| crystal | space group | functional | electronic mean free path ℓ at T = 300 K calculated with r²SCAN [nm] |
|---|---|---|---|
| MoP2 | Cmc21 | phonons alone in r2SCAN, at 300 K | 16.7 |
| Ti4SiN3 | R-3m, no. 166 | phonons alone in r2SCAN, at 300 K | 4.0 |
| Ti2InN MAX phase | - | phonons alone in r2SCAN, at 300 K | 6.7 |